First-principles data

orthorhombic ScWB$_{2}$ (space group Amm2) by r²SCAN -> unit cell volume 90.73 Å³, number of formula units Z 2
tetragonal GeSb$_{2}$Te$_{4}$ (space group I$\bar{4}$m2) by LDA -> volume of the unit cell (Z = 2) 427.5 Å³, volume per atom 30.54 Å³
monoclinic Te$_{2}$Cl (space group Cm) by r2SCAN+rVV10 -> unit cell volume (12 atoms) 376.7 Å³, volume per atom 31.39 Å³
CsKTeBr4 (space group Pmmm) by r²SCAN -> unit cell volume (Z = 1) 286.9 Å³
alpha-MgCl2 (space group R-3m) by r2SCAN+D4 -> conventional cell volume (hexagonal axes, 9 atoms) 200.3 Å³
D022 Mn$_{3}$Ga (space group I4/mmm) by GGA-PBEsol -> volume of the unit cell (8 atoms) 96.59 Å³
cubic WO$_{3}$ (space group Pm$\bar{3}$m) by GGA-PBE -> volume of the unit cell 56.07 Å³, number of atoms in the cell 4
orthorhombic HfSnO$_{4}$ (space group Cmmm) by LDA -> unit cell volume (Z = 2) 143.9 Å³
Sr24Hf5TiO36 (space group P-3) by r2SCAN0 -> unit cell volume 1012 Å³, number of formula units Z 1
orthorhombic Li$_{3}$Zr$_{3}$Pd$_{2}$PtGa$_{3}$ (space group Imm2) by r²SCAN -> unit cell volume 375.7 Å³, number of atoms in the cell 24
Mg7Si4O14(OH)2 (space group C2) by SCAN -> unit cell volume (58 atoms) 533.0 Å³
Ba3TiSn2O9 (space group P-3m1) by r2SCAN-L -> volume of the unit cell 206.0 Å³, number of atoms in the cell 15, volume per atom 13.73 Å³